Calculated properties

## MoO$_3$(100) covered by AuI(001)
r2SCAN+rVV10 results
work of separation: 0.195 J/m²
shortest distance across: 3.05 Å
interface dipole: -1.62 eV

## CaB$_2$O$_4$(101) covered by cubic BN(110)
r2SCAN+rVV10 results
work of separation: 1.18 J/m²
shortest distance across: 1.49 Å
interface dipole: 0.78 eV

## CaP(10$\bar{1}$0) covered by MnAs(10$\bar{1}$0)
r2SCAN+rVV10 results
remark: this method failed a lab check: work of separation
work of separation: 1.30 J/m²

## LaRu$_2$(111) covered by Ni$_3$S$_2$(10$\bar{1}$1)
r2SCAN+rVV10 results
work of separation: 2.43 J/m²
shortest distance across: 2.23 Å
contact potential: 2.68 eV

## Ti$_2$AlC(0001) covered by CrB(111)
r2SCAN+rVV10 results
work of separation: 5.13 J/m²
shortest distance across: 2.18 Å
contact potential: 0.325 eV

## Pt$_2$Si(112) covered by Sn(110)
r2SCAN+rVV10 results
work of separation: 2.16 J/m²
shortest distance across: 2.76 Å
contact potential: -0.765 eV

## Fd-3m Gd2Ti2O7(110) on Fd-3m Lu2Ti2O7(110)
r2SCAN+rVV10 results
work of separation: 2.66 J/m²
shortest distance across: 1.93 Å
interface dipole: -0.35 eV

## Pd(001) in contact with Li$_2$SiO$_3$(100) (lithium metasilicate structure)
r2SCAN+rVV10 results
remark: this method failed a lab check: a work of adhesion's change between two substrates
work of separation: 0.75 J/m²
work of adhesion (at most twice the metal's surface energy): 0.75 J/m²
contact angle: 130 degrees

## MoP(0001) covered by PtSe$_2$(0001)
r2SCAN+rVV10 results
work of separation: 2.42 J/m²
shortest distance across: 2.42 Å
contact potential: 0.72 eV

## TaN(10$\bar{1}$0) [P$\bar{6}$m2] covered by Sn(100), lattice match 2
r2SCAN+rVV10 results
work of separation: 0.976 J/m²
shortest distance across: 2.33 Å
contact potential: -1.35 eV

## Ga$_2$AsP(100) [zincblende (110)] covered by NdCuS$_2$(110)
r2SCAN+rVV10 results
work of separation: 0.746 J/m²
shortest distance across: 2.34 Å
interface dipole: -0.382 eV

## Ru(0001) in contact with Ta$_2$C(01$\bar{1}$2) (anti-CdI2 structure)
r2SCAN+rVV10 results
work of separation: 4.49 J/m²
work of adhesion (at most twice the metal's surface energy): 4.49 J/m²
contact angle: 67.4 degrees
spacing: 1.92 Å

## Cu$_3$VS$_4$(110) covered by TiN(100)
r2SCAN+rVV10 results
remark: this method failed a lab check: work of separation
work of separation: 0.924 J/m²

## AlGaAs$_2$(001) [zincblende (100)] covered by RuS$_2$(100)
r2SCAN+rVV10 results
work of separation: 1.39 J/m²
shortest distance across: 2.56 Å
interface dipole: 0.0200 eV

## CuCrO$_2$(01$\bar{1}$2) covered by Co$_2$MnGe(110)
r2SCAN+rVV10 results
remark: this method failed a lab check: work of separation
work of separation: 1.53 J/m²

## BaMg$_2$Sb$_2$(0001) covered by ZnSe(100)
r2SCAN+rVV10 results
work of separation: 0.85 J/m²
shortest distance across: 2.58 Å
interface dipole: 0.68 eV